Computed values

Hf2Ga3 [Cmcm, orthorhombic] | GGA-PBEsol | unit-cell volume 348.8 Å³ | number of atoms in the cell 20
PbZn4Se5 [R3m, rhombohedral] | PET-OMAD-S+D3(BJ) (machine-learned potential) | unit cell volume (hexagonal axes) 718.9 Å³ | number of atoms in the cell 30
Os7B3 [P6_3mc, hexagonal] | r2SCAN meta-GGA | unit cell volume 234.4 Å³ | number of formula units Z 2
Ge4SSe3 [Pm, monoclinic] | rev-vdW-DF2 | conventional cell volume (8 atoms) 189.3 Å³